Calculated properties

formula; symmetry; functional; result
FeCo4Ni4; I4/mmm; PBEsol; "unit cell volume 188.3 Å³; number of atoms in the cell 18"
Cd2Zn2Se3Te; R3m; r2SCAN+rVV10; "unit cell volume (hexagonal axes) 643.6 Å³; number of formula units Z 3"
cubic La2O3; Ia-3; HSE06; "unit cell volume 1461 Å³; number of formula units Z 16"
SrSnSe2; P4/mmm; LDA; "unit cell volume 109.8 Å³; number of atoms in the cell 4; volume per atom 27.45 Å³"